| Formula | Symmetry | System | Method | Result |
|---|---|---|---|---|
| NaCl-type CsF(110) | - | CsF-terminated, with CsF beneath | DFT-r2SCAN | displacement of surface cesium atoms away from the middle of the slab -0.04 Å; displacement of surface fluorine atoms away from the middle of the slab -0.20 Å |
| MgInGe | P6̄2m, #189 | - | DFT-r2SCAN | shear elastic modulus 18.4 GPa; Young's modulus 49.7 GPa; Poisson's ratio ν 0.35; volumetric mass density 5.41 g/cm³; bulk modulus 54.6 GPa; universal elastic anisotropy (A_U) 0.27 |
| Sc₄CO | Imma, #74 | - | DFT-r2SCAN | ΔE_f -1.38 eV atom⁻¹ |
| Zr2ON2 | P1 | - | DFT-r2SCAN | electron m* at 8° relative to [011] 0.63 m₀; electron m* at 11° relative to [110] 0.76 m₀; electron m* at 10° relative to [101] 0.91 m₀ |